Calculated properties

r2SCAN+U run on Ba3Ti3O8 [P-1] finished: shear modulus = 82.6 GPa, elastic modulus = 206 GPa, Poisson coefficient = 0.25, calculated density = 5.72 g cm⁻³, hydrostatic bulk modulus = 132 GPa, elastic anisotropy (universal index) = 0.11
r2SCAN+rVV10 with HSE06 band edges run on monoclinic Tc₃Se₄I [P2₁/c], tellurium at the iodine position (TeI) finished: no-phonon line energy for hole trapping by the defect in charge state -1 = 1.05 eV, reorganisation energy λ for hole capture by a centre of charge -1 = 0.02 eV, emission peak energy for radiative hole capture in charge state -1 = 1.03 eV, 300 K emission peak width (FWHM) for capture of a VBM hole by the -1 charge state = 0.08 eV
SevenNet-l3i5 (machine-learned potential) run on AuGaSe2 [P-4m2], on the lattice of AgGaSe2 finished: lowest optical phonon frequency at Γ (imaginary shown as negative) = -35.44 cm-1
r2SCAN+rVV10 with HSE06 band edges run on I4/mmm Ca4As2O(001) on I4/mcm SrS2(001) finished: barrier height for holes going from Ca₄As₂O to SrS₂ = 1.12 eV, barrier height for electrons going from SrS₂ to Ca₄As₂O = 0.61 eV
DFT-r2SCAN run on ScHfRuZn [P4mm] finished: electronic DOS at the Fermi energy = 0.44 per eV per atom
r2SCAN+U run on MgCo2V2O8 [C2/m] finished: rms displacement u_rms of Mg along [100] at T = 298 K = 0.079 Å, r.m.s. amplitude of vibration of magnesium parallel to the b axis at 298 K = 0.077 Å, √⟨u_c²⟩ of Mg at 298 K = 0.090 Å, rms displacement u_rms of Co along [100] at T = 298 K = 0.087 Å, r.m.s. amplitude of vibration of cobalt parallel to the b axis at 298 K = 0.069 Å, √⟨u_c²⟩ of Co at 298 K = 0.077 Å
DFT-r2SCAN run on Th3MoN6 [Cmc21] finished: N 2p orbital occupancy per atom = 3.9, VBM-referenced center of mass of the occupied N 2p partial DOS = -2.06 eV
DFT-HSE06 run on cubic PtGeTe [P2₁3] finished: smallest HSE06 direct gap between the first and second conduction bands near the band edge (up to 5 eV) = 0.00 eV
DFT-r2SCAN run on CaTl2I4 [C2/m], at 2 GPa finished: lowest optical phonon frequency at Γ (imaginary shown as negative) = 21.70 cm-1, average ε∞ = 5.095, n_avg (long-wavelength limit, mean over directions) = 2.257
DFT-r2SCAN run on Li2Ge3B12 [P42/mmc] finished: shear modulus = 110 GPa, elastic modulus = 264 GPa
DFT-r2SCAN run on Zn3In2O6 [P1] finished: elastic stiffness constant C24 = -0.5 GPa, elastic stiffness constant C25 = -4.5 GPa, elastic stiffness constant C26 = -0.3 GPa, elastic stiffness constant C34 = -0.9 GPa, elastic stiffness constant C35 = -2.1 GPa, elastic stiffness constant C36 = 1.0 GPa
DFT-r2SCAN run on orthorhombic CaMg₃O₄ [Cmmm] finished: energy above the convex hull = 97 meV/atom, cohesion energy = 5.26 eV per atom, calculated density = 3.51 g cm⁻³